{"formula": "boron nitride (BN)", "sg": "#194", "xc": "r²SCAN", "unit cell volume [Å³]": 37.68, "number of formula units Z": 2, "volume per atom [Å³]": 9.420}
{"formula": "Si7 Sn1", "sg": "#215", "xc": "LDA", "unit cell volume [Å³]": 168.8, "number of atoms in the cell": 8}
{"formula": "Sr2GdRuO6", "sg": "I4/m", "xc": "r²SCAN", "unit cell volume [Å³]": 278.8, "number of formula units Z": 2}
{"formula": "Ca4 Cd1 Sn2", "sg": "#166", "xc": "r²SCAN", "unit cell volume (hexagonal axes, Z = 3) [Å³]": 660.6}
{"formula": "NaAlTe2", "sg": "I4/mcm", "xc": "r2SCAN+rVV10", "unit cell volume [Å³]": 458.7, "number of formula units Z": 4, "volume per atom [Å³]": 28.67}
{"formula": "Hf1 O4 Ta1", "sg": "#14", "xc": "MACE-MPA-0 (machine-learned potential)", "unit cell volume (12 atoms) [Å³]": 148.1}
{"formula": "Ag2 Mg1 O4 Si1", "sg": "#121", "xc": "SevenNet-0 (machine-learned potential)", "unit cell volume (16 atoms) [Å³]": 214.0, "volume per atom [Å³]": 13.38}
{"formula": "In2 Li1 Na1 Te4", "sg": "#82", "xc": "PBEsol+D3(BJ)", "unit cell volume [Å³]": 544.8, "number of formula units Z": 2}
{"formula": "NaLiTa2S4", "sg": "P-3m1", "xc": "r²SCAN", "unit cell volume [Å³]": 133.2, "number of formula units Z": 1}
{"formula": "Ca4 O1 S3", "sg": "#221", "xc": "PET-MAD-S 1.6 (machine-learned potential)", "unit cell volume (8 atoms) [Å³]": 170.0}
{"formula": "Lu1 O3 Y1", "sg": "#156", "xc": "SevenNet-l3i5+D3(BJ) (machine-learned potential)", "unit cell volume [Å³]": 65.21, "number of formula units Z": 1}
{"formula": "Rb2Ca2(SO4)3 langbeinite", "xc": "r²SCAN", "unit cell volume [Å³]": 1194, "number of formula units Z": 4, "volume per atom [Å³]": 15.71}
{"formula": "F1 H4 K5", "sg": "#71", "xc": "PBEsol+D3", "unit cell volume (Z = 2) [Å³]": 413.9}
{"formula": "Bi1 Pd12 Y3", "sg": "#123", "xc": "r²SCAN", "unit cell volume (Z = 1) [Å³]": 275.2, "volume per atom [Å³]": 17.20}
{"formula": "Al2 K2 Po3 Te1", "sg": "#42", "xc": "HSE06", "unit cell volume (32 atoms) [Å³]": 1111}
{"formula": "tantalum digermanide (TaGe2)", "sg": "#180", "xc": "r²SCAN", "unit cell volume [Å³]": 144.3, "number of atoms in the cell": 9, "volume per atom [Å³]": 16.04}